Simulation summary

HSE06 with spin–orbit coupling predicts that BaP10 in Cmc21 has an intrinsic a-axis conductivity normalised by the relaxation time τ at 900 K of 7.9e-05 ×10¹⁸ per Ω m s, an intrinsic electrical conductivity in the b direction divided by the relaxation time at 900 K of 6.8e-05 ×10¹⁸ per Ω m s and a c-axis electrical conductivity per relaxation time σ/τ of the undoped material at 900 K of 7.5e-05 ×10¹⁸ per Ω m s.